{"compound": "monoclinic Sr8PtAu2", "space_group": "C2/m, No. 12", "method": "DFT-r2SCAN", "intraband plasma frequency [eV]": 2.04, "RMS Fermi velocity [×10⁵ m/s]": 3.17, "resistivity–mean free path product (ρλ) [×10⁻¹⁶ Ω m²]": 40.3, "minimum unscreened plasma frequency [eV]": 1.79, "maximum plasma frequency [eV]": 2.36, "resistivity × MFP along the best axis [×10⁻¹⁶ Ω m²]": 31.2}
{"compound": "V3Fe", "space_group": "P4/mmm", "method": "DFT-r2SCAN", "intraband plasma frequency [eV]": 5.48, "RMS Fermi velocity [×10⁵ m/s]": 4.79, "resistivity–mean free path product (ρλ) [×10⁻¹⁶ Ω m²]": 8.32, "minimum unscreened plasma frequency [eV]": 4.99, "maximum plasma frequency [eV]": 5.71, "resistivity × MFP along the best axis [×10⁻¹⁶ Ω m²]": 7.58}
{"compound": "BaSnTe2F", "space_group": "P4/nmm", "method": "r²SCAN+rVV10", "intraband plasma frequency [eV]": 2.41, "RMS Fermi velocity [×10⁵ m/s]": 4.18, "resistivity–mean free path product (ρλ) [×10⁻¹⁶ Ω m²]": 40.0, "minimum unscreened plasma frequency [eV]": 0.17, "maximum plasma frequency [eV]": 2.94, "resistivity × MFP along the best axis [×10⁻¹⁶ Ω m²]": 26.7}
{"compound": "orthorhombic Pd8GeSb2", "space_group": "Immm, No. 71", "method": "DFT-r2SCAN", "intraband plasma frequency [eV]": 3.64, "RMS Fermi velocity [×10⁵ m/s]": 5.11, "resistivity–mean free path product (ρλ) [×10⁻¹⁶ Ω m²]": 20.5, "minimum unscreened plasma frequency [eV]": 3.33, "maximum plasma frequency [eV]": 4.14, "resistivity × MFP along the best axis [×10⁻¹⁶ Ω m²]": 16.1}
{"compound": "tetragonal La2Co4InGe3", "space_group": "P-4m2, No. 115", "method": "DFT-r2SCAN", "intraband plasma frequency [eV]": 3.19, "RMS Fermi velocity [×10⁵ m/s]": 3.61, "resistivity–mean free path product (ρλ) [×10⁻¹⁶ Ω m²]": 18.9, "minimum unscreened plasma frequency [eV]": 2.50, "maximum plasma frequency [eV]": 3.48, "resistivity × MFP along the best axis [×10⁻¹⁶ Ω m²]": 16.2}
{"compound": "Sc2PtGa", "space_group": "P21/m", "method": "DFT-r2SCAN", "intraband plasma frequency [eV]": 3.16, "RMS Fermi velocity [×10⁵ m/s]": 4.14, "resistivity–mean free path product (ρλ) [×10⁻¹⁶ Ω m²]": 21.8, "minimum unscreened plasma frequency [eV]": 2.12, "maximum plasma frequency [eV]": 4.29, "resistivity × MFP along the best axis [×10⁻¹⁶ Ω m²]": 12.6}
{"compound": "hexagonal Y6PtTe2", "space_group": "P-62m, No. 189", "method": "r²SCAN+rVV10", "intraband plasma frequency [eV]": 2.21, "RMS Fermi velocity [×10⁵ m/s]": 2.55, "resistivity–mean free path product (ρλ) [×10⁻¹⁶ Ω m²]": 29.5, "minimum unscreened plasma frequency [eV]": 1.38, "maximum plasma frequency [eV]": 3.30, "resistivity × MFP along the best axis [×10⁻¹⁶ Ω m²]": 14.8}
{"compound": "orthorhombic Nb12AuAl3", "space_group": "Pmmm, No. 47", "method": "DFT-r2SCAN", "intraband plasma frequency [eV]": 2.91, "RMS Fermi velocity [×10⁵ m/s]": 2.00, "resistivity–mean free path product (ρλ) [×10⁻¹⁶ Ω m²]": 13.0, "minimum unscreened plasma frequency [eV]": 2.64, "maximum plasma frequency [eV]": 3.10, "resistivity × MFP along the best axis [×10⁻¹⁶ Ω m²]": 11.9}
{"compound": "orthorhombic Fe3Co2Ni3", "space_group": "Immm, No. 71", "method": "DFT-r2SCAN", "intraband plasma frequency [eV]": 6.53, "RMS Fermi velocity [×10⁵ m/s]": 5.42, "resistivity–mean free path product (ρλ) [×10⁻¹⁶ Ω m²]": 8.47, "minimum unscreened plasma frequency [eV]": 6.47, "maximum plasma frequency [eV]": 6.59, "resistivity × MFP along the best axis [×10⁻¹⁶ Ω m²]": 8.02}
{"compound": "La2PdAu3Sn2", "space_group": "P3m1", "method": "DFT-r2SCAN", "intraband plasma frequency [eV]": 3.92, "RMS Fermi velocity [×10⁵ m/s]": 4.81, "resistivity–mean free path product (ρλ) [×10⁻¹⁶ Ω m²]": 18.1, "minimum unscreened plasma frequency [eV]": 2.24, "maximum plasma frequency [eV]": 4.53, "resistivity × MFP along the best axis [×10⁻¹⁶ Ω m²]": 14.1}
{"compound": "Y2RuAlC", "space_group": "P4/mmm", "method": "DFT-r2SCAN", "intraband plasma frequency [eV]": 3.98, "RMS Fermi velocity [×10⁵ m/s]": 5.18, "resistivity–mean free path product (ρλ) [×10⁻¹⁶ Ω m²]": 17.2, "minimum unscreened plasma frequency [eV]": 3.66, "maximum plasma frequency [eV]": 4.55, "resistivity × MFP along the best axis [×10⁻¹⁶ Ω m²]": 13.6}
{"compound": "Ca2RhIr3Ga4", "space_group": "P-4m2", "method": "DFT-r2SCAN", "intraband plasma frequency [eV]": 3.81, "RMS Fermi velocity [×10⁵ m/s]": 5.67, "resistivity–mean free path product (ρλ) [×10⁻¹⁶ Ω m²]": 19.8, "minimum unscreened plasma frequency [eV]": 2.62, "maximum plasma frequency [eV]": 4.28, "resistivity × MFP along the best axis [×10⁻¹⁶ Ω m²]": 15.8}
{"compound": "orthorhombic SrLa3Ga2", "space_group": "Pmc21, No. 26", "method": "DFT-r2SCAN", "intraband plasma frequency [eV]": 1.24, "RMS Fermi velocity [×10⁵ m/s]": 1.82, "resistivity–mean free path product (ρλ) [×10⁻¹⁶ Ω m²]": 64.4, "minimum unscreened plasma frequency [eV]": 1.01, "maximum plasma frequency [eV]": 1.59, "resistivity × MFP along the best axis [×10⁻¹⁶ Ω m²]": 43.1}
{"compound": "tetragonal CaRh2Al9", "space_group": "I41/amd, No. 141", "method": "DFT-r2SCAN", "intraband plasma frequency [eV]": 2.69, "RMS Fermi velocity [×10⁵ m/s]": 3.64, "resistivity–mean free path product (ρλ) [×10⁻¹⁶ Ω m²]": 27.1, "minimum unscreened plasma frequency [eV]": 2.20, "maximum plasma frequency [eV]": 3.45, "resistivity × MFP along the best axis [×10⁻¹⁶ Ω m²]": 17.4}
{"compound": "orthorhombic InTe2", "space_group": "Cmcm, No. 63", "method": "r²SCAN+rVV10", "intraband plasma frequency [eV]": 3.49, "RMS Fermi velocity [×10⁵ m/s]": 7.57, "resistivity–mean free path product (ρλ) [×10⁻¹⁶ Ω m²]": 37.4, "minimum unscreened plasma frequency [eV]": 1.57, "maximum plasma frequency [eV]": 5.39, "resistivity × MFP along the best axis [×10⁻¹⁶ Ω m²]": 19.7}
{"compound": "orthorhombic AuZnGa4", "space_group": "P222, No. 16", "method": "DFT-r2SCAN", "intraband plasma frequency [eV]": 5.50, "RMS Fermi velocity [×10⁵ m/s]": 8.16, "resistivity–mean free path product (ρλ) [×10⁻¹⁶ Ω m²]": 14.2, "minimum unscreened plasma frequency [eV]": 5.23, "maximum plasma frequency [eV]": 5.83, "resistivity × MFP along the best axis [×10⁻¹⁶ Ω m²]": 12.9}